We ran HSE06 on Pd2Ag3 (space group R-3m) and found that its volume of the conventional unit cell (hexagonal axes, 15 atoms) is 246.4 Å³. When WC-type NbN is calculated with PBEsol, the volume of the conventional unit cell is 21.29 Å³ and the number of formula units Z is 1.